Within r2SCAN, Y$_4$AuC$_2$S (P$\bar{6}$m2) is found to have an energy above hull of 57 meV/atom, a cohesive energy of 5.83 eV/atom, a states at Fermi level of 0.39 per eV per atom, an unenhanced Sommerfeld coefficient of 7.44 mJ/(mol K²), a density of 6.37 g/cm³ and a formation energy with spin-orbit coupling of -1.069 eV/atom. Within PBEsol+DMFT, La$_2$Rh$_4$Si$_4$ON (P4/nmm) (2/2 SL) is found to have an electronic heat capacity coefficient γ of 11.75 mJ/(mol K²). LaIr$_2$GeSi (I4mm) was studied in r2SCAN, where its energy above hull equals 0.0 meV/atom, its cohesive energy equals 6.35 eV/atom, its states at Fermi level equals 0.31 per eV per atom, its unenhanced Sommerfeld coefficient equals 3.65 mJ/(mol K²), its density equals 11.4 g/cm³ and its formation energy with spin-orbit coupling equals -0.984 eV/atom. Within PBEsol+DMFT, Mg$_2$RuGa$_3$ (R$\bar{3}$m) is found to have an electronic heat capacity coefficient γ of 5.262 mJ/(mol K²). Within r2SCAN, EuPt$_4$Ag (F$\bar{4}$3m) is found to have an energy above hull of 0.0 meV/atom, a cohesive energy of 5.27 eV/atom, a states at Fermi level of 0.94 per eV per atom, an unenhanced Sommerfeld coefficient of 13.26 mJ/(mol K²), a density of 15.83 g/cm³ and a formation energy with spin-orbit coupling of -0.626 eV/atom. Within r²SCAN+rVV10, Hf–Al–O glass (26.1 at.% Hf, 8.7 at.% Al and 65.2 at.% O) (remark: a learned potential made the glass) is found to have a vibrational entropy at 300 K of 2.26 k_B per atom and a zero-point energy of 72.6 meV/atom. Within r2SCAN, Au$_{14}$SnGe (Amm2) is found to have an energy above hull of 65 meV/atom, a cohesive energy of 3.39 eV/atom, a states at Fermi level of 0.27 per eV per atom, an unenhanced Sommerfeld coefficient of 10.2 mJ/(mol K²), a density of 17.07 g/cm³ and a formation energy with spin-orbit coupling of 0.053 eV/atom. Mg$_8$Ag (I4/mmm) was studied in r2SCAN, where its energy above hull equals 45 meV/atom, its cohesive energy equals 1.86 eV/atom, its states at Fermi level equals 0.38 per eV per atom, its unenhanced Sommerfeld coefficient equals 8.10 mJ/(mol K²) and its density equals 2.61 g/cm³.